CuMnZrS4 in Imma; r²SCAN; E_form: -1.17 eV/atom
Ca3Ta2O8 in R-3m; HSE06; E_form: -3.01 eV/atom
BaCa2O3 in Immm; PBEsol; E_form: -2.82 eV/atom
rock-salt BaO in Fm-3m; r2SCAN+rVV10; E_form: -2.83 eV/atom [experiment: formation enthalpy = -554 kJ/mol (298 K)]
ZrB3 in R-3m; r²SCAN; E_form: -0.40 eV/atom
In2GaAsBi2 in I-4m2; HSE06; E_form: -0.13 eV/atom
NaPuSn2Cl8 in P-1; r2SCAN+rVV10; E_form: -1.75 eV/atom
AgMnO4 in P2_1/c; r²SCAN; E_form: -0.99 eV/atom
LiLa3SiS7 in P6_3; r²SCAN; E_form: -2.04 eV/atom
LiGdSn2 in Cmcm; r²SCAN; E_form: -0.53 eV/atom
BaAg2O2 in I4_1/amd; r²SCAN; E_form: -1.28 eV/atom
Li5USe5 in C2/m; r²SCAN; E_form: -1.39 eV/atom
LaSc2H3At6 in Cm; rVV10; E_form: -1.03 eV/atom
La12Co5Pt in C2/m; r2SCAN+rVV10; E_form: -0.06 eV/atom
Sr3Mg4Ge4 in Immm; r²SCAN; E_form: -0.57 eV/atom
PbPt(SO4)2 in C2/m; r²SCAN; E_form: -1.26 eV/atom